Calculations on Ag2CuAl (I-4m2) with r²SCAN yield a formation energy of -0.02 eV per atom.
Calculations on monoclinic LiMn(O2)(PO4) (C2/m, monoclinic) with r2SCAN+U yield a formation energy of -1.92 eV per atom.